SrCaRu intermetallic [C2/m] was studied in r²SCAN+rVV10, where its electric field gradient (EFG) Vzz at strontium nuclei equals -4.48 ×10²¹ V/m², its asymmetry parameter of the electric field gradient at Sr equals 0.74, its magnitude of e²qQ/h at the Sr site equals 33.0 MHz, its highest nuclear quadrupole resonance frequency of strontium equals 5.25 MHz, its electric field gradient (EFG) Vzz at calcium nuclei equals 2.82 ×10²¹ V/m² and its asymmetry parameter of the electric field gradient at Ca equals 0.64.